Computed values

crystal; symmetry; system; method; remark; result; experimental value
α-gallium mononitride; -; In substituting for Ga next to C substituting for N; r2SCAN; -; E(0/-1) - E_VBM 0.62 eV; -
CdCON2H4Cl2; P-1; S on N's site, site 2i at 0.48 0.06 0.8; r²SCAN+rVV10 with HSE06 band edges; -; "E(+1/-1) - E_VBM 3.26 eV; E_CBM - E(+1/-1) 1.99 eV"; -
Zn3Te2Se; Cc; Nd on Zn's site, site 4a at 0 0.08 0; r²SCAN+rVV10 with HSE06 band edges; "further charges may be stable; 4f levels left out"; "E(+1/-1) - E_VBM 2.18 eV; E_CBM - E(+1/-1) 0.05 eV"; -
delafossite silver indium oxide; -; Sn substituting for In; HSE06; further charges may be stable; "E(+1/0) - E_VBM 1.56 eV; E_CBM - E(+1/0) 0.06 eV"; -
zinc blende GeSi; F-43m, No. 216; Cr substituting for Ge; r²SCAN with HSE06 band edges; -; "E(0/-1) - E_VBM 0.68 eV; E_CBM - E(0/-1) 0.41 eV"; -
non-crystalline silicon-nitrogen-oxygen (40 at.% Si, 40 at.% N and 20 at.% O); -; Cd substituting for Si, mean over sites; r2SCAN; "the same calculation in HSE06 failed its lab check in oxides; a learned potential made the glass"; "E(0/-1) - E_VBM 0.83 eV; E(-1/-2) - E_VBM 1.14 eV; E(0/-2) - E_VBM 0.98 eV"; -
WZ aluminium arsenide; -; O substituting for As; DD-RSH-CAM; -; "E(+1/0) - E_VBM 1.45 eV; E_CBM - E(+1/0) 1.08 eV; E(0/-1) - E_VBM 1.51 eV; E_CBM - E(0/-1) 1.02 eV"; -
hexagonal zirconium disulphide; P63mc, No. 186; P substituting for S, site 2b at 1/3 2/3 0.38; DD-RSH-CAM; further charges may be stable; "E(+1/-1) - E_VBM 0.75 eV; E_CBM - E(+1/-1) 1.22 eV"; -
triclinic Pr5Si2O8(SeO3)3F; P-1, No. 2; S substituting for F; HSE06; "further charges may be stable; 4f levels left out"; "E(+3/+2) - E_VBM 1.60 eV; E_CBM - E(+3/+2) 3.99 eV; E(+2/+1) - E_VBM 2.02 eV; E_CBM - E(+2/+1) 3.56 eV; E(+1/-1) - E_VBM 2.46 eV; E_CBM - E(+1/-1) 3.12 eV"; -
non-crystalline aluminum-magnesium-oxygen (28.6 at.% Al, 14.3 at.% Mg and 57.1 at.% O); -; Cu interstitial, mean over sites; HSE06; "this method failed its lab check; a learned potential made the glass; often metastable"; "E(+3/+2) - E_VBM -0.14 eV; E_CBM - E(+3/+2) 5.32 eV"; -
Sm2O2(CN2); P-3m1; O vacancy; DD-RSH-CAM; "further charges may be stable; 4f levels left out"; "E(-1/-2) - E_VBM 5.39 eV; E_CBM - E(-1/-2) 0.71 eV"; -
diamond cubic elemental silicon; -; substitutional Pt impurity; r²SCAN with HSE06 band edges; -; "E(+1/0) - E_VBM 0.36 eV; E_CBM - E(+1/0) 0.79 eV; E(0/-1) - E_VBM 1.04 eV; E_CBM - E(0/-1) 0.10 eV"; Si (Fd-3m): defect level above the valence band 0.32 eV (for Pt, deep donor), defect level below the conduction band 0.82 eV (for Pt, donor), defect level above the valence band 0.34 eV (for Pt, acceptor, assignment uncertain), defect level below the conduction band 0.243 eV (for Pt, acceptor, substitutional)
2H-molybdenum(IV) selenide; P63/mmc, No. 194; N substituting for Se; r²SCAN+rVV10 with HSE06 band edges; -; "E(0/-1) - E_VBM 0.27 eV; E_CBM - E(0/-1) 1.12 eV"; -
orthorhombic zinc silicon nitride; Pna21, No. 33; N on the Zn site; HSE06; -; "E(+2/+1) - E_VBM 0.70 eV; E_CBM - E(+2/+1) 4.13 eV; E(+1/0) - E_VBM 1.90 eV; E_CBM - E(+1/0) 2.93 eV; E(0/-1) - E_VBM 2.37 eV; E_CBM - E(0/-1) 2.46 eV"; -
cubic CdZn3Se4; P-43m, No. 215; Zn interstitial; HSE06; further charges may be stable; "E(+2/+1) - E_VBM 2.02 eV; E_CBM - E(+2/+1) 0.07 eV; E(+1/0) - E_VBM 2.08 eV; E_CBM - E(+1/0) 0.02 eV"; -
trigonal calcium magnesium nitride; P-3m1, No. 164; Mg interstitial; DD-RSH-CAM; further charges may be stable; "E(+2/+1) - E_VBM 3.62 eV; E_CBM - E(+2/+1) 0.06 eV; E(+1/0) - E_VBM 3.66 eV; E_CBM - E(+1/0) 0.01 eV"; -
triclinic CaBi6V4O20; P-1, No. 2; Co substituting for vanadium, site 2i at 0.34 0.38 0.25; r²SCAN with HSE06 band edges; -; "E(+2/+1) - E_VBM 0.54 eV; E_CBM - E(+2/+1) 3.45 eV; E(+1/0) - E_VBM 0.76 eV; E_CBM - E(+1/0) 3.22 eV; E(0/-1) - E_VBM 1.20 eV; E_CBM - E(0/-1) 2.78 eV"; -
beta-potassium bismuth disulfide; -; Bi on the S site; HSE06; further charges may be stable; "E(+3/-1) - E_VBM 1.02 eV; E_CBM - E(+3/-1) 1.12 eV"; -
monoclinic Mg2TaN3; C2/m, No. 12; Ta interstitial; HSE06; further charges may be stable; "E(+5/+4) - E_VBM 2.08 eV; E_CBM - E(+5/+4) 0.06 eV; E(+4/+3) - E_VBM 2.10 eV; E_CBM - E(+4/+3) 0.04 eV; E(+3/+2) - E_VBM 2.11 eV; E_CBM - E(+3/+2) 0.02 eV"; -
rhombohedral AuOF; R-3, No. 148; S substituting for O; r²SCAN with HSE06 band edges; -; "E(+1/0) - E_VBM 0.26 eV; E_CBM - E(+1/0) 2.97 eV"; -
HfO2; Pca21; Sr on Hf's site next to Ta on Hf's site; PBE0; some electrons of Sr_Hf–Ta_Hf(-4) may be the host's own; E(-2/-4) - E_VBM 5.84 eV; -
orthorhombic CaYCuTeSe2; Cmcm, No. 63; Zr substituting for Y; r²SCAN+rVV10 with HSE06 band edges; further charges may be stable; "E(+1/0) - E_VBM 0.96 eV; E_CBM - E(+1/0) 0.51 eV"; -
orthorhombic strontium tin oxide; Cmcm, No. 63; O vacancy, site 4c at 0 0.93 0.25; r²SCAN with HSE06 band edges; -; "E(+2/+1) - E_VBM 2.75 eV; E_CBM - E(+2/+1) 1.38 eV; E(+1/0) - E_VBM 2.88 eV; E_CBM - E(+1/0) 1.25 eV"; -
rhombohedral Cs2LiScCl6; R-3m, No. 166; Ba substituting for Cs, site 6c at 0 0 0.13; r²SCAN+rVV10 with HSE06 band edges; further charges may be stable; "E(+1/0) - E_VBM 4.24 eV; E_CBM - E(+1/0) 1.17 eV"; -